Simulation summary

In2SiTe (I-42d), temperature: 300; Boltzmann equation in r2SCAN+rVV10; mean lattice thermal conductivity at 300 K by the Boltzmann equation in r2SCAN: 6.16 W/(m K); lattice thermal conductivity in its worst direction at 300 K by the Boltzmann equation in r2SCAN: 5.48 W/(m K); ratio of the best direction's lattice thermal conductivity to the worst's at 300 K by the Boltzmann equation in r2SCAN: 1.19; mean width of the phonons, as a share of their frequency, at 300 K by the Boltzmann equation in r2SCAN: 0.75 %; share of the lattice thermal conductivity that is tunnelling between modes at 300 K by the Boltzmann equation in r2SCAN: 1.44 %